Pt3S2SeOTe2 (No. 8) | optPBE-vdW | unit cell volume 382.1 Å³ | number of formula units Z 2 | volume per atom 21.23 Å³